[LDA+U] MnHfF6 (Fm-3m), spins up-up-down-down: magnetic moment per atom = 0.0 μ_B/atom
[r2SCAN+rVV10] AlAgTeS (Cc, No. 9): magnetic moment per atom = 0.0 μ_B/atom
[r2SCAN+U] Ba3Fe3O6(AsO4) (P213): magnetic moment per atom = 0.0 μ_B/atom
[r2SCAN+U] Am3Mn4LaO12 (Pm, No. 6): magnetic moment per atom = 0.1 μ_B/atom
[DFT (r2SCAN)] NiFeSi4 (P4/mmm, No. 123): magnetic moment per atom = 0.0 μ_B/atom
[DFT (r2SCAN)] B20 MnSi: magnetic moment per atom = 1.0 μ_B/atom [experiment: saturation moment per atom 0.2 μB (below Curie temperature)]
[DFT (r2SCAN)] TiRu5Ga4 (P4/mmm): magnetic moment per atom = 0.0 μ_B/atom
[DFT (r2SCAN)] Na2Mg6(CO3)7 (P-3c1): magnetic moment per atom = 0.0 μ_B/atom
[r2SCAN+U] MnPbLi4O6 (C2, No. 5): magnetic moment per atom = 0.0 μ_B/atom
[hybrid DFT (HSE06)] Ir4FeIn3O14 (R-3m, No. 166) (remark: doubtful): magnetic moment per atom = 0.0 μ_B/atom
[DFT (r2SCAN)] AlLa3O5 (P4/mmm, No. 123): magnetic moment per atom = 0.0 μ_B/atom
[DFT (r2SCAN)] PdFe2Sc6 (Immm, No. 71): magnetic moment per atom = 0.0 μ_B/atom
[r2SCAN+rVV10] AgPd2AuF8 (P-1): magnetic moment per atom = 0.0 μ_B/atom
[r2SCAN+rVV10] ZrO7N2 (Pnma, No. 62): magnetic moment per atom = 0.0 μ_B/atom
[r2SCAN+rVV10] Rh2CaBaSi2 (P4mm, No. 99): magnetic moment per atom = 0.1 μ_B/atom
[r2SCAN+rVV10] EuBi3O4Cl3 (I4mm): magnetic moment per atom = 0.6 μ_B/atom
[DFT (r2SCAN)] SnSrTe2 (R-3m, No. 166): magnetic moment per atom = 0.0 μ_B/atom
[DFT (r2SCAN)] VCa2O4 (I4/mmm, No. 139): magnetic moment per atom = 0.1 μ_B/atom
[hybrid DFT (HSE06)] (100)-oriented CoLuH3 surface (Cmcm, No. 63), 5.3 Å thick film: magnetic moment per atom = 0.4 μ_B/atom
[DFT (r2SCAN)] WPtCuO6 (Pc, No. 7): magnetic moment per atom = 0.0 μ_B/atom
[DFT (PBEsol)] VRb2I5Br (I4mm, No. 107): magnetic moment per atom = 0.1 μ_B/atom
[r2SCAN+rVV10] TlGdSe4 (P4/nbm): magnetic moment per atom = 0.0 μ_B/atom
[DFT (r2SCAN)] LaZn2 (P6/mmm): magnetic moment per atom = 0.1 μ_B/atom
[PBEsol+SOC] Na2CoO2 (R-3m): magnetic moment per atom = 0.7 μ_B/atom
[r2SCAN+U+rVV10] WTl2KCl8 (P2/m, No. 10): magnetic moment per atom = 0.0 μ_B/atom
[r2SCAN+U] KNiGa2(PO4)3·2H2O (C2/c, No. 15): magnetic moment per atom = 0.1 μ_B/atom
[r2SCAN+rVV10] TcCs5O4F2 (Amm2, No. 38): magnetic moment per atom = 0.0 μ_B/atom
[r2SCAN+rVV10] NaGaSb2 (P42/mnm): magnetic moment per atom = 0.0 μ_B/atom
[DFT (r2SCAN)] Cu4Pd3Mn (I4/mmm, No. 139): magnetic moment per atom = 0.0 μ_B/atom
[DFT (r2SCAN)] RhCuF6 (R-3, No. 148): magnetic moment per atom = 0.2 μ_B/atom
[DFT (r2SCAN)] CoCrB8 (P2_12_12, No. 18): magnetic moment per atom = 0.0 μ_B/atom
[DFT (r2SCAN)] InWN3 (I-42d): magnetic moment per atom = 0.0 μ_B/atom